First-principles data

* monoclinic BaV3O8 (P2_1/m, no. 11): PBEsol+DMFT at 600 K, paramagnetic largest single-axis instantaneous local moment from dynamical mean-field theory 1.60 Bohr magnetons, largest persistent on-site moment along one axis in the paramagnetic DMFT solution 0.95 Bohr magnetons, PM-phase electronic gap within DMFT 0.93 eV
* trigonal CoAs2O6 (P-31m, no. 162): PBEsol+DMFT at 600 K, paramagnetic largest single-axis instantaneous local moment from dynamical mean-field theory 2.91 Bohr magnetons, largest persistent on-site moment along one axis in the paramagnetic DMFT solution 2.89 Bohr magnetons, PM-phase electronic gap within DMFT 2.8 eV